crystal  space group  case  method  remark  result
BaMoTeO5F2  P2_1/c, #14  -  r2SCAN meta-GGA  -  nearest neighbours (Mo–O) 1.73 Å; nearest neighbours (Te–O) 1.91 Å; nearest neighbours (Mo–F) 2.11 Å; nearest neighbours (Ba–F) 2.63 Å
Nb2Co2Pd  P4/mbm, #127  -  r2SCAN meta-GGA  The state that began with all its spins parallel has moments of quite other sizes, and lies 15 meV per spin above this order in r2SCAN, which is far less than in the model. So its spins don't follow the model, and none of these values can be relied on  Neel temperature 191 K; mean field temperature 247 K; slowest magnon speed 29 km/s
Pb2CaB6O12  R-3, #148  ε_biax = -0.75% in the (0001) plane  r2SCAN+rVV10  -  lattice constant a 7.002 Å; lattice constant c 17.07 Å; density 4.891 g/cm³; mean distance to the nearest neighbour 1.510 Å; shortest distance from B to its first shell of neighbours 1.330 Å; longest distance from B to its first shell of neighbours 1.399 Å
Cs3RhF6  R-3, #148  -  GAM  -  formation energy -2.39 eV/atom
SrPaO2N  I4/mcm  -  r2SCAN meta-GGA  -  quadrupole coupling size (N) 1.52 MHz; highest NQR line (N) 1.14 MHz
Mg5IrAg  P4/mmm, #123  -  r2SCAN meta-GGA  -  mean Bader charge (Mg) 1.46 e; mean Bader charge (Ir) -4.77 e; mean Bader charge (Ag) -2.54 e
Y2GaSbO7  Imma  -  HSE06 hybrid DFT  -  electronic permittivity 3.86; refractive index 1.96; birefringence 0.028; reflectance below the gap 0.106; electronic polarisability 15.4 Å³ per formula unit
Sc4RuRh2  R-3m, #166  -  r2SCAN meta-GGA  -  unscreened plasma energy of free electrons 2.80 eV; least unscreened plasma energy over polarisations 2.74 eV; lowest plasmon 10.87 eV; plasmonic quality −ε1/ε2 at 633 nm 0.28; sunlight absorbed by an opaque piece 43 %; daylight through a 10 nm film 37 %
a-Ti0.9Ge0.1O2  -  -  r2SCAN+rVV10  a learned potential made the glass; this method failed its lab check; its conductivities tend to be low  Allen-Feldman thermal conductivity at 300 K 1.17 W/(m K); thermal diffusivity at 300 K 0.445 mm²/s
ErAgGe  P-62m, #189  -  r2SCAN + SOC  The undoped crystal's own electrons and holes change the coefficient by 10 μV/K or more up to 10²⁰ per cm³ at 300 K, up to 10²¹ at 600 K and up to 10²¹ at 900 K, and the second set's often at heavier doping and lower temperature too. Those values, of which some even have their sign reversed, hang on the overlap, and on giving electrons and holes the same relaxation time. r2SCAN can close a real gap. In the DFT code and without spin-orbit coupling, HSE06 gives these bands no gap  undoped Seebeck coefficient (a, 300 K) -15 μV/K; undoped Seebeck coefficient (a, 600 K) -2 μV/K; undoped Seebeck coefficient (a, 900 K) 10 μV/K; undoped Seebeck coefficient (c, 300 K) -18 μV/K; undoped Seebeck coefficient (c, 600 K) -21 μV/K; undoped Seebeck coefficient (c, 900 K) -17 μV/K
AlGe2Sb  I-42d, #122  ε_biax = +1.6% in the (001) plane  r2SCAN meta-GGA  -  lowest optical phonon at the zone centre (negative if imaginary) 69.11 cm⁻¹
AgAuS2  P2_1/c, #14  -  r2SCAN meta-GGA  -  mean electron effective mass 0.48 m_e
FeMoF6  Imma, #74  -  r2SCAN+U  -  volume 19.1 Å³/atom
Ba6PtS5  C2/m  at 300 K  r2SCAN+rVV10  -  lattice thermal conductivity (a) 3.5 W/(m K); lattice thermal conductivity (b) 3.3 W/(m K); lattice thermal conductivity (c) 3.7 W/(m K)
V2Fe  C2/c  on the lattice of Mn2Fe  PET-OMat-S (machine-learned potential)  -  lowest optical phonon at the zone centre (negative if imaginary) -99.54 cm⁻¹
Ag7TaS6  Cm  -  r2SCAN meta-GGA  -  energy above hull 16 meV/atom; cohesive energy 3.64 eV/atom; density 6.28 g/cm³; formation energy with spin-orbit coupling -0.363 eV/atom